Calculated properties

* Pd$_3$Ir$_2$ (Immm, orthorhombic): DFT-PBEsol cell volume V (Z = 2) 142.8 Å³
* zinc-blende InAs (F$\bar{4}$3m, cubic): vdW-DF-cx volume of the unit cell (8 atoms) 227.0 Å³